| Compound | Symmetry | Functional | Result |
|---|---|---|---|
| Ba₂AlH₇ | No. 15 | DFT (r2SCAN) | √⟨u²⟩ per Cartesian component for Ba at 0 K 0.040 Å; √⟨u²⟩ per Cartesian component for Al at 0 K 0.055 Å; √⟨u²⟩ per Cartesian component for H at 0 K 0.145 Å |
| Ca₃GeN₃ | No. 148 | DFT (r2SCAN) | √⟨u²⟩ per Cartesian component for Ca at 0 K 0.047 Å; √⟨u²⟩ per Cartesian component for Ge at 0 K 0.035 Å; √⟨u²⟩ per Cartesian component for N at 0 K 0.059 Å |
| AuSbTe | No. 15 | r2SCAN+rVV10 | √⟨u²⟩ per Cartesian component for Au at 0 K 0.037 Å; √⟨u²⟩ per Cartesian component for Sb at 0 K 0.039 Å; √⟨u²⟩ per Cartesian component for Te at 0 K 0.039 Å |
| Cu3ScS3 | R-3 | DFT (r2SCAN) | √⟨u²⟩ per Cartesian component for Cu at 0 K 0.053 Å; √⟨u²⟩ per Cartesian component for Sc at 0 K 0.049 Å; √⟨u²⟩ per Cartesian component for S at 0 K 0.049 Å |
| Zr₂Ga₃ | No. 43 | DFT (r2SCAN) | √⟨u²⟩ per Cartesian component for Zr at 0 K 0.036 Å; √⟨u²⟩ per Cartesian component for Ga at 0 K 0.041 Å |
| Ba3Co10O17 | R-3m | r2SCAN+U | √⟨u²⟩ per Cartesian component for Ba at 0 K 0.037 Å; √⟨u²⟩ per Cartesian component for Co at 0 K 0.036 Å; √⟨u²⟩ per Cartesian component for O at 0 K 0.055 Å |
| TlZn(SO₄)Cl | No. 14 | DFT (r2SCAN) | √⟨u²⟩ per Cartesian component for Tl at 0 K 0.050 Å; √⟨u²⟩ per Cartesian component for Zn at 0 K 0.050 Å; √⟨u²⟩ per Cartesian component for S at 0 K 0.048 Å; √⟨u²⟩ per Cartesian component for Cl at 0 K 0.067 Å; √⟨u²⟩ per Cartesian component for O at 0 K 0.072 Å |
| antifluorite Mg₂C | - | DFT (r2SCAN) | √⟨u²⟩ per Cartesian component for Mg at 0 K 0.054 Å; √⟨u²⟩ per Cartesian component for C at 0 K 0.058 Å |
| orthorhombic DyMnO₃ | - | r2SCAN+U | √⟨u²⟩ per Cartesian component for Dy at 0 K 0.031 Å; √⟨u²⟩ per Cartesian component for Mn at 0 K 0.037 Å; √⟨u²⟩ per Cartesian component for O at 0 K 0.054 Å |
| La₂TiS₅ | No. 62 | DFT (r2SCAN) | √⟨u²⟩ per Cartesian component for La at 0 K 0.035 Å; √⟨u²⟩ per Cartesian component for Ti at 0 K 0.045 Å; √⟨u²⟩ per Cartesian component for S at 0 K 0.051 Å |
| Ag₂GeS₃ | No. 36 | DFT (r2SCAN) | √⟨u²⟩ per Cartesian component for Ag at 0 K 0.060 Å; √⟨u²⟩ per Cartesian component for Ge at 0 K 0.043 Å; √⟨u²⟩ per Cartesian component for S at 0 K 0.056 Å |